RbCmS2 (space group P63/mmc) was studied in r2SCAN+rVV10, where its total magnetic moment equals 0.00 μB per formula unit.
orthorhombic YCmS3 (space group Cmcm) was studied in r2SCAN, where its total magnetic moment equals 0.00 μB per formula unit.
Within r2SCAN, RaSrBiCmO6 (space group P-1) is found to have a total magnetic moment of 0.00 μB per formula unit.